Computed values

* RaAc11Sb4Te8 in P4/mmm: r2SCAN+rVV10 unit-cell volume (Z = 1) 919.7 Å³